{"formula": "BaAg2O2", "sg": "I41/amd", "case": "interstitial O", "xc": "r2SCAN with HSE06 band edges", "remark": "further charges may be stable", "number of unpaired electrons (q = 0)": 0.00, "number of unpaired electrons (q = -1)": 1, "number of unpaired electrons (q = -2)": 0.00}
{"formula": "3C-SiC", "sg": "F-43m", "case": "interstitial N", "xc": "r2SCAN with HSE06 band edges", "number of unpaired electrons (q = +2)": 1, "number of unpaired electrons (q = 0)": 1, "number of unpaired electrons (q = -1)": 0.00}
{"formula": "rutile tin dioxide", "case": "point defect W(Sn)", "xc": "r2SCAN with HSE06 band edges", "remark": "further charges may be stable", "number of unpaired electrons (q = +2)": 0.00, "number of unpaired electrons (q = +1)": 1}
{"formula": "LiTaO2", "sg": "No. 194", "case": "point defect F(O)", "xc": "r2SCAN with HSE06 band edges", "remark": "further charges may be stable", "number of unpaired electrons (q = +1)": 0.00, "number of unpaired electrons (q = 0)": 1, "number of unpaired electrons (q = -1)": 0.00}
{"formula": "Sr4CaO5", "sg": "No. 87", "case": "point defect Li(Ca)", "xc": "r2SCAN with HSE06 band edges", "remark": "further charges may be stable", "number of unpaired electrons (q = 0)": 1, "number of unpaired electrons (q = -1)": 0.00}
{"formula": "SrCu2GeSe4", "sg": "No. 40", "case": "point defect Cu(Ge)", "xc": "r2SCAN with HSE06 band edges", "number of unpaired electrons (q = 0)": 1, "number of unpaired electrons (q = -1)": 2, "number of unpaired electrons (q = -2)": 1, "number of unpaired electrons (q = -3)": 0.00}
{"formula": "ICl3 (iodine trichloride)", "sg": "No. 14", "case": "point defect H(i)", "xc": "r2SCAN+rVV10 with HSE06 band edges", "number of unpaired electrons (q = +1)": 0.00, "number of unpaired electrons (q = 0)": 1, "number of unpaired electrons (q = -1)": 0.00}
{"formula": "WMoS4", "sg": "No. 164", "case": "point defect F(S), crystallographic site 2d, x/a = 1/3, y/b = 2/3, z/c = 0.31", "xc": "r2SCAN+rVV10 with HSE06 band edges", "number of unpaired electrons (q = +1)": 0.00, "number of unpaired electrons (q = 0)": 1}
{"formula": "La3Ga5SnO14", "sg": "P321", "case": "Ga on Sn's site", "xc": "r2SCAN with HSE06 band edges", "remark": "By its imaginary polar vibration the perfect crystal would distort at 0 K, and these numbers are for the undistorted form", "number of unpaired electrons (q = +2)": 1, "number of unpaired electrons (q = +1)": 0.00, "number of unpaired electrons (q = 0)": 1, "number of unpaired electrons (q = -1)": 0.00}
{"formula": "Li5TlO4", "sg": "No. 137", "case": "point defect H(i)", "xc": "r2SCAN with HSE06 band edges", "remark": "further charges may be stable", "number of unpaired electrons (q = +1)": 0.00, "number of unpaired electrons (q = 0)": 1}
{"formula": "PdGeSeS2", "sg": "No. 12", "case": "point defect N(Se)", "xc": "r2SCAN+rVV10 with HSE06 band edges", "number of unpaired electrons (q = +1)": 0.00, "number of unpaired electrons (q = 0)": 1, "number of unpaired electrons (q = -1)": 0.00}
{"formula": "KNaLaNbO5", "sg": "No. 129", "case": "point defect Zr(La)", "xc": "r2SCAN with HSE06 band edges", "remark": "further charges may be stable", "number of unpaired electrons (q = +1)": 0.00, "number of unpaired electrons (q = 0)": 1, "number of unpaired electrons (q = -1)": 0.00}
{"formula": "BaGeSi3O9", "sg": "No. 188", "case": "point defect O(i)", "xc": "r2SCAN with HSE06 band edges", "remark": "further charges may be stable", "number of unpaired electrons (q = 0)": 0.00, "number of unpaired electrons (q = -1)": 1, "number of unpaired electrons (q = -2)": 0.00}
{"formula": "MgS (magnesium sulfide)", "sg": "No. 160", "case": "point defect Fe(Mg), at (0, 0, 0), Wyckoff 3a", "xc": "r2SCAN with HSE06 band edges", "number of unpaired electrons (q = +1)": 5, "number of unpaired electrons (q = 0)": 4, "number of unpaired electrons (q = -1)": 3}
{"formula": "TiF4", "sg": "Pnma", "case": "F vacancy, site 4c at 0.3 0.25 0.42", "xc": "r2SCAN+rVV10 with HSE06 band edges", "remark": "further charges may be stable", "number of unpaired electrons (q = +1)": 0.00, "number of unpaired electrons (q = 0)": 1}
{"formula": "SrTe3O8", "sg": "No. 84", "case": "point defect C(O), 8k position, fractional coordinates 0.19, 0.59, 0.19", "xc": "r2SCAN with HSE06 band edges", "remark": "further charges may be stable", "number of unpaired electrons (q = +4)": 0.00, "number of unpaired electrons (q = +3)": 1, "number of unpaired electrons (q = +2)": 0.00, "number of unpaired electrons (q = +1)": 1, "number of unpaired electrons (q = 0)": 0.00}